We ran DFT (r2SCAN) on LaYNi2Si4 in Amm2 and found that its bulk modulus K is 122 GPa.